| Crystal | Symmetry | Method | Remark | Result |
|---|---|---|---|---|
| ZrTi2B6 | R-3m, No. 166 | PET-OMAD-S (machine-learned potential) | - | unit cell volume (hexagonal axes) 243.9 Å³; number of atoms in the cell 27; volume per atom 9.032 Å³ |
| AuZn16Ge8Si8As31 | P1, No. 1 | r2SCANh | - | unit cell volume (Z = 1) 1402 Å³ |
| PtNiGe2 | Pmn21, No. 31 | PBE | - | cell volume 123.2 Å³; number of atoms in the cell 8; volume per atom 15.40 Å³ |
| CoNi5Al | I4mm, No. 107 | EAM (force field) | - | cell volume 163.1 Å³; number of atoms in the cell 14; volume per atom 11.65 Å³ |
| SmCu2Ge2 | I4/mmm, No. 139 | PBEsol | not the ground state | volume of the conventional unit cell (Z = 2) 170.1 Å³ |
| NaSrCuC4 | R3m | r2SCAN | - | volume of the unit cell (hexagonal axes, 21 atoms) 425.5 Å³ |
| Ti2TaSn | P4/mmm, No. 123 | r2SCAN | - | conventional cell volume 72.36 Å³; number of formula units Z 1 |
| NaHgPS4 | I-4, No. 82 | r2SCAN+SOC | - | volume of the unit cell (Z = 2) 373.5 Å³ |
| TiVBr6 | P-31m, No. 162 | PET-OMat-S+D3(BJ) (machine-learned potential) | - | unit-cell volume (8 atoms) 218.2 Å³ |
| NaCa2Nd5Al4O16 | Pmm2, No. 25 | r2SCAN | - | cell volume 331.8 Å³; number of formula units Z 1 |
| Li3Mg | Fm-3m, No. 225 | PET-OMat-S (machine-learned potential) | - | cell volume V (16 atoms) 321.2 Å³ |
| cubic SbRb3 | Fm-3m | r2SCAN | - | unit cell volume 693.4 Å³; number of atoms in the cell 16 |